* RhLa2Se (R-3m): r2SCAN+rVV10 field gradient Vzz (Se) 1.50 ×10²¹ V/m², field gradient's asymmetry (Se) 0.00